First-principles data

## Ga₃CuHf₂ (R3̄m, #166)
r²SCAN results
energy above hull (E_hull): 40 meV/atom
crystal binding energy relative to isolated atoms: 4.64 eV atom⁻¹
N(EF): 0.51 per eV per atom
unenhanced Sommerfeld coefficient γ: 7.26 mJ/(mol K²)
ρ_calc: 10.9 g/cm^3
formation energy per atom including spin-orbit coupling: -0.449 eV atom⁻¹